Calculated properties

Formula & Space group & Method & Result \\
\hline
CaI2·4H2O & P21/c & r²SCAN+rVV10 & nearest-neighbour O–H distance 0.97 angstrom; nearest-neighbour Ca–O distance 2.32 angstrom; nearest-neighbour H–I distance 2.55 angstrom \\
Cs$_2$RbKBr$_4$ & P2/m, no. 10 & r²SCAN+rVV10 & nearest-neighbour K–Br distance 3.34 angstrom; nearest-neighbour Rb–Br distance 3.41 angstrom; nearest-neighbour Cs–Br distance 3.56 angstrom \\
Ni$_4$IrPt$_3$ & C2/m, no. 12 & r²SCAN & nearest-neighbour Ni–Pt distance 2.59 angstrom; nearest-neighbour Ni–Ir distance 2.60 angstrom \\
Mn2Au8Al & C2/m & r²SCAN & nearest-neighbour Au–Al distance 2.76 angstrom; nearest-neighbour Mn–Au distance 2.78 angstrom \\
Ti3Pd4Zn2 & C2/m & r²SCAN & distance between nearest zinc atoms 2.58 angstrom; nearest-neighbour Ti–Pd distance 2.61 angstrom; nearest-neighbour Pd–Zn distance 2.62 angstrom \\
C7H3BaNO4 & C2/c, monoclinic & r²SCAN+rVV10 & nearest-neighbour C–H distance 1.08 angstrom; nearest-neighbour C–O distance 1.25 angstrom; nearest-neighbour C–N distance 1.33 angstrom; distance between nearest carbon atoms 1.39 angstrom; nearest-neighbour Ba–O distance 2.69 angstrom \\
Ca$_2$MgZn$_3$In$_4$ & P$\bar{4}$m2, no. 115 & r²SCAN & nearest-neighbour Zn–In distance 2.60 angstrom; nearest-neighbour Mg–In distance 2.82 angstrom; nearest-neighbour Ca–Zn distance 3.31 angstrom \\
Na2Sr3ZrO6 & C2/m & r²SCAN & nearest-neighbour Zr–O distance 2.16 angstrom; nearest-neighbour Sr–O distance 2.43 angstrom; nearest-neighbour Na–O distance 2.51 angstrom \\
LiBiP$_2$S$_6$ & P$\bar{1}$, no. 2 & r²SCAN+rVV10 & nearest-neighbour P–S distance 2.01 angstrom; nearest-neighbour Li–S distance 2.58 angstrom; nearest-neighbour Bi–S distance 2.80 angstrom \\
Ti$_5$Nb$_2$Pt & I4/mmm, no. 139 & r²SCAN & nearest-neighbour Ti–Nb distance 2.79 angstrom; nearest-neighbour Ti–Pt distance 2.79 angstrom; distance between nearest titanium atoms 2.79 angstrom \\
Ti$_{10}$Sb$_6$P & P$\bar{3}$1m, no. 162 & r²SCAN & nearest-neighbour Ti–P distance 2.45 angstrom; distance between nearest titanium atoms 2.73 angstrom; nearest-neighbour Ti–Sb distance 2.77 angstrom \\
Ta$_4$Nb$_4$Pt & I4/mmm, no. 139 & r²SCAN & nearest-neighbour Ta–Nb distance 2.83 angstrom; nearest-neighbour Ta–Pt distance 2.83 angstrom \\
NiInTeO6 & P42nm & r²SCAN+U & nearest-neighbour Te–O distance 1.89 angstrom; nearest-neighbour Ni–O distance 1.92 angstrom; nearest-neighbour In–O distance 2.10 angstrom \\
Zr$_3$TaSi$_2$ & Fmm2, no. 42 & r²SCAN & distance between nearest silicon atoms 2.62 angstrom; nearest-neighbour Ta–Si distance 2.74 angstrom; nearest-neighbour Zr–Si distance 2.76 angstrom \\
W$_6$Mo$_5$Cr & P$\bar{1}$, no. 2 & r²SCAN & nearest-neighbour W–Cr distance 2.69 angstrom; nearest-neighbour Mo–Cr distance 2.70 angstrom; nearest-neighbour W–Mo distance 2.70 angstrom \\
Ba$_2$Rh$_5$As$_4$ & Fmmm, no. 69 & r²SCAN & nearest-neighbour Rh–As distance 2.47 angstrom; nearest-neighbour Ba–As distance 3.37 angstrom \\
AlSi$_2$Te$_6$ & C2/c, no. 15 & r²SCAN+rVV10 & nearest-neighbour Si–Te distance 2.50 angstrom; nearest-neighbour Al–Te distance 2.74 angstrom \\
KHg$_2$Br$_5$ & P2$_1$/m, no. 11 & r²SCAN+rVV10 & nearest-neighbour Hg–Br distance 2.46 angstrom; nearest-neighbour K–Br distance 3.46 angstrom \\
Zn$_2$FeNpO$_6$ & P$\bar{1}$, no. 2 & r²SCAN+U & nearest-neighbour Zn–O distance 1.95 angstrom; nearest-neighbour Fe–O distance 2.04 angstrom; nearest-neighbour Np–O distance 2.05 angstrom \\
ZrTe4Cl6 & P-1 & r²SCAN+rVV10 & nearest-neighbour Zr–Cl distance 2.45 angstrom; distance between nearest tellurium atoms 2.70 angstrom \\
C$_6$H$_4$O$_2$N$_2$ & P$\bar{1}$, no. 2 & r²SCAN+rVV10 & nearest-neighbour C–H distance 1.08 angstrom; nearest-neighbour O–N distance 1.22 angstrom; nearest-neighbour C–N distance 1.32 angstrom \\
Ta$_2$NbW$_3$Mo$_6$ & Immm, no. 71 & r²SCAN & nearest-neighbour W–Mo distance 2.75 angstrom; nearest-neighbour Nb–Mo distance 2.76 angstrom; nearest-neighbour Ta–Mo distance 2.76 angstrom \\
Cs$_2$Cd$_3$Cl$_8$ & C2/m, no. 12 & r²SCAN+rVV10 & nearest-neighbour Cd–Cl distance 2.60 angstrom; nearest-neighbour Cs–Cl distance 3.34 angstrom \\
Na$_2$Ti(BO$_3$)$_2$ & C2/m, no. 12 & r²SCAN & nearest-neighbour B–O distance 1.36 angstrom; nearest-neighbour Ti–O distance 1.92 angstrom; nearest-neighbour Na–O distance 2.45 angstrom \\
Ta$_7$B$_4$C$_4$ & Immm, no. 71 & r²SCAN & distance between nearest boron atoms 1.82 angstrom; nearest-neighbour Ta–C distance 2.12 angstrom; nearest-neighbour Ta–B distance 2.34 angstrom \\
BaNiGe$_3$ & Cmcm, no. 63 & r²SCAN & nearest-neighbour Ni–Ge distance 2.41 angstrom; nearest-neighbour Ba–Ge distance 3.34 angstrom \\
urea (carbamide) & P$\bar{4}$2$_1$m, no. 113 & r²SCAN+rVV10 & nearest-neighbour H–N distance 1.01 angstrom; nearest-neighbour C–O distance 1.26 angstrom \\
Ca$_5$RhAg$_4$ & P4/mmm, no. 123 & r²SCAN & nearest-neighbour Ca–Rh distance 3.00 angstrom; nearest-neighbour Ca–Ag distance 3.16 angstrom \\
Pd8AgGa2 & C2/m & r²SCAN & nearest-neighbour Pd–Ga distance 2.51 angstrom; nearest-neighbour Pd–Ag distance 2.66 angstrom \\
HfMn6GaSn5 & P-6m2 & r²SCAN & nearest-neighbour Mn–Ga distance 2.65 angstrom; nearest-neighbour Mn–Sn distance 2.69 angstrom; nearest-neighbour Hf–Sn distance 2.96 angstrom \\
Cm$_2$AsS & R$\bar{3}$m, no. 166 & r²SCAN & nearest-neighbour distance d(Cm–S) 2.89 angstrom; nearest-neighbour distance d(Cm–As) 2.91 angstrom \\
Rb2CeF6 & Immm & r²SCAN & nearest-neighbour Ce–F distance 2.20 angstrom; nearest-neighbour Rb–F distance 2.80 angstrom \\